Simulation summary

compound, symmetry, functional, result
HgGdRbTe3, "Cmcm, No. 63", r²SCAN+rVV10 shifted to the HSE06 gap, n∞ 2.72; optical permittivity ε_opt 7.41; real refractive index (589 nm) 3.17; long-wavelength refractive-index anisotropy 0.228; refractive-index anisotropy at 589 nm 0.367; direct absorption edge (α = 1 μm⁻¹) 1.87 eV
RhLaNaH5, "P4/nmm, No. 129", r²SCAN shifted to the HSE06 gap, n∞ 3.13; optical permittivity ε_opt 9.82; real refractive index (589 nm) 2.27; long-wavelength refractive-index anisotropy 0.133; refractive-index anisotropy at 589 nm 0.337; direct absorption edge (α = 1 μm⁻¹) 0.84 eV
TiTl2BrCl5, "I4mm, No. 107", r²SCAN+rVV10 shifted to the HSE06 gap, n∞ 2.17; optical permittivity ε_opt 4.69; real refractive index (589 nm) 2.30; long-wavelength refractive-index anisotropy 0.009; refractive-index anisotropy at 589 nm 0.000; Abbe's number 10
C14H12S6, "C2/c, No. 15", r²SCAN+rVV10 shifted to the HSE06 gap, n∞ 1.98; optical permittivity ε_opt 3.91; real refractive index (589 nm) 2.07; long-wavelength refractive-index anisotropy 0.629; refractive-index anisotropy at 589 nm 0.779; Abbe's number 11
Cs2TlYF6, Fm-3m, r²SCAN shifted to the HSE06 gap+SOC, n∞ 1.58; optical permittivity ε_opt 2.50; real refractive index (589 nm) 1.60; Abbe's number 43; direct absorption edge (α = 1 μm⁻¹) 5.82 eV; calculated blueshift of the absorption onset from the bandgap 0.09 eV
YPbCsI6, "P312, No. 149", r²SCAN shifted to the HSE06 gap+SOC, n∞ 2.03; optical permittivity ε_opt 4.13; real refractive index (589 nm) 2.16; long-wavelength refractive-index anisotropy 0.050; refractive-index anisotropy at 589 nm 0.080; Abbe's number 9.7
AgNa2KBr4, "Cmcm, No. 63", r²SCAN+rVV10 shifted to the HSE06 gap, n∞ 1.75; optical permittivity ε_opt 3.06; real refractive index (589 nm) 1.78; long-wavelength refractive-index anisotropy 0.014; refractive-index anisotropy at 589 nm 0.014; Abbe's number 30
CH3NH3SnI3, Pm, r²SCAN shifted to the HSE06 gap+SOC, n∞ 2.85; optical permittivity ε_opt 8.14; real refractive index (589 nm) 2.81; long-wavelength refractive-index anisotropy 0.300; refractive-index anisotropy at 589 nm 0.142; direct absorption edge (α = 1 μm⁻¹) 0.48 eV